## Si(SO4)2 [C2/m]
HSE06 results
theoretical least direct gap: 7.56 eV
theoretical band gap with spin-orbit coupling: 7.39 eV

## AgCrF4 [P21/c]
HSE06 results
theoretical least direct gap: 4.18 eV

## YTiRuO6 [Pna21]
HSE06 results
theoretical least direct gap: 2.38 eV

## Cu3ScSe3 [R-3]
HSE06 results
theoretical least direct gap: 1.91 eV
density: 5.95 g/cm³
energy above competing phases: -10 meV/atom
lab value: Cu3ScSe3 (trigonal, P-3): density 6.5 g/cm³ (X-ray)

## C3H4LiN7O [P-1]
r²SCAN+rVV10 results
theoretical least direct gap: 4.79 eV

## TbAg(C2O4)(SO4)·H2O [C2/m]
HSE06 results
remark: 4f levels left out
theoretical least direct gap: 4.67 eV

## Tl2YPuO6 [Fm-3m]
HSE06 results
theoretical least direct gap: 1.72 eV

## SiTe2 [P21/c]
HSE06 results
theoretical least direct gap: 1.83 eV
theoretical band gap with spin-orbit coupling: 1.15 eV

## Ag2CdSiTe3S [P1]
HSE06+D3 results
theoretical least direct gap: 1.78 eV
theoretical band gap with spin-orbit coupling: 1.64 eV
density: 5.81 g/cm³
energy above competing phases: 60 meV/atom

## Rb5Se3 [I4/m]
r²SCAN+rVV10 results
theoretical least direct gap: 1.11 eV

## In2V2O7 [Fd-3m]
r²SCAN+U results
theoretical least direct gap: 1.08 eV

## GdAg24AlRh6F48 [P1]
HSE06 results
theoretical least direct gap: 2.62 eV